At the r²SCAN level, Y2CoTi2N5 (C2/m) shows a unit cell volume (Z = 6) of 676.2 Å³. At the r²SCAN level, Li4Pa3ZrSe8 (R-3m) shows a unit cell volume (hexagonal axes, 48 atoms) of 1093 Å³ and a volume per atom of 22.78 Å³. According to r2SCAN+D3(BJ), C3H6N8 (P-1) has a unit cell volume (Z = 2) of 283.2 Å³. According to LDA, Zr2VNiGe2 (P-4m2) has a unit cell volume (Z = 1) of 93.88 Å³. At the TM level, VWCo2Sb2 (P-4m2) shows a unit cell volume (6 atoms) of 98.75 Å³ and a volume per atom of 16.46 Å³. At the rev-vdW-DF2 level, Rb2HgF4 (I4/mmm) shows a unit cell volume (Z = 2) of 293.0 Å³ and a volume per atom of 20.93 Å³. At the HSE level, BaAg2Sn2 (I4/mmm) shows a unit cell volume of 272.1 Å³ and a number of atoms in the cell of 10. At the GGA-PBE level, BaYSc2O5 (P4/mmm) shows a unit cell volume of 128.5 Å³ and a number of formula units Z of 1. According to r2SCAN+rVV10, C18H24CuN6O10 (P-1) has a unit cell volume of 500.3 Å³ and a number of formula units Z of 1. According to LAK, TaTiSi2 (Cmmm) has a unit cell volume of 123.6 Å³ and a number of formula units Z of 2. According to PET-OMat-S (machine-learned potential), Pb2HgSnTe4 (P4mm) has a unit cell volume of 267.1 Å³, a number of atoms in the cell of 8 and a volume per atom of 33.38 Å³. According to PET-OMat-S (machine-learned potential), W3Ni (Pm-3m) has a unit cell volume of 59.51 Å³ and a number of formula units Z of 1. At the r2SCAN+rVV10 level, Ba2CuTcO5 (Pmmm) shows a unit cell volume (Z = 1) of 125.7 Å³ and a volume per atom of 13.97 Å³. According to GGA-PBEsol, PbTiO3 (I4/mcm) has a unit cell volume (Z = 4) of 241.1 Å³. At the AFQMC level, zinc-blende BeSe (F-43m) shows a unit cell volume (8 atoms) of 135.3 Å³. At the r²SCAN level, Pt5InP (P4/mmm) shows a unit cell volume of 110.6 Å³ and a number of atoms in the cell of 7. According to GGA-PBEsol, Fe2CoPt8 (C2/m) has a unit cell volume (22 atoms) of 310.3 Å³. At the r2SCAN+rVV10 level, CuCd2InS4 (I-42m) shows a unit cell volume (Z = 2) of 366.1 Å³ and a volume per atom of 22.88 Å³. At the r²SCAN level, Y4SeS4 (C2/m) shows a unit cell volume (18 atoms) of 438.4 Å³ and a volume per atom of 24.35 Å³. At the HSEsol level, KLiMg2Sb2 (P-3m1) shows a unit cell volume (6 atoms) of 164.7 Å³ and a volume per atom of 27.45 Å³. According to r2SCAN+rVV10, Rb2SeF6 (Fm-3m) has a unit cell volume (36 atoms) of 616.7 Å³. According to r2SCAN+U, FeSbOF6 (Imma) has a unit cell volume (36 atoms) of 580.3 Å³. At the HSE level, HfSc3Co2 (Fmm2) shows a unit cell volume (24 atoms) of 441.1 Å³. At the r²SCAN level, Hg4Cu (I4/mmm) shows a unit cell volume (Z = 2) of 217.4 Å³ and a volume per atom of 21.74 Å³. At the r²SCAN level, PbMg2Se3 (P-3m1) shows a unit cell volume of 140.1 Å³ and a number of atoms in the cell of 6. At the GGA-PBEsol level, wurtzite BP shows a unit cell volume (4 atoms) of 46.18 Å³ and a volume per atom of 11.55 Å³. According to r2SCAN+D3(BJ)-ATM, CaNb2O6 (C2/m) has a unit cell volume (Z = 2) of 245.9 Å³. At the HISS+SOC level, ScPtGa (P6_3/mmc) shows a unit cell volume (6 atoms) of 101.4 Å³. According to r²SCAN, LaNiRuGe2 (P4/nmm) has a unit cell volume of 177.7 Å³ and a number of atoms in the cell of 10. At the r²SCAN level, Li9Hf27N32 (R-3m) shows a unit cell volume (hexagonal axes, Z = 3) of 2252 Å³. At the vdW-DF3-opt2 level, TiNbGe2Si2 (F222) shows a unit cell volume (24 atoms) of 364.6 Å³ and a volume per atom of 15.19 Å³. According to r²SCAN, V2O(BO3) (Pnma) has a unit cell volume of 270.5 Å³ and a number of atoms in the cell of 28.